K3CdMn2F9 [P-3m1, No. 164]; r2SCAN+U shifted to the HSE06 gap; onset of direct absorption at 1 per μm: 4.60 eV; calculated onset above band gap: 0.42 eV; onset of direct absorption at 10 per μm: 7.75 eV; direct absorption at 589 nm: 0.00 per μm; efficiency of an ideal solar cell 0.5 μm thick by direct absorption: 0.0 %
Zn2InGa6 [C2/m]; r2SCAN meta-GGA; resistivity times mean free path along worst axis: 13.7 ×10⁻¹⁶ Ω m²
BaZn2Si2O7 [Cmcm], self-trapped hole; r2SCAN meta-GGA; trapping energy: 0.54 eV; level above valence band: 1.79 eV; distortion energy: 1.25 eV; hopping barrier: 0.11 eV
CsCaAs [P4/nmm]; DFT (PBEsol); volume: 35.7 Å³/atom
C7H7NO3S [P-1, No. 2]; r2SCAN+rVV10 shifted to the HSE06 gap; refractive index at long wavelengths: 1.86; electronic permittivity: 3.46; refractive index at 589 nm: 1.95; birefringence at long wavelengths: 0.496; birefringence at 589 nm: 0.642; Abbe number: 9.4
Ca2Zn4AlSn3 [C222]; DFT (PBEsol); formation energy: -0.30 eV/atom
Sc2TaNbO8 [P2, No. 3]; HSE06 hybrid DFT (remark: without LO-TO splitting); highest zone-center phonon frequency: 839 cm-1
RbAu2PS4 [I222, No. 23]; r2SCAN+rVV10; energy above hull: 44 meV/atom; cohesive energy: 3.55 eV/atom; density: 5.27 g/cm³; formation energy with spin-orbit coupling: -0.497 eV/atom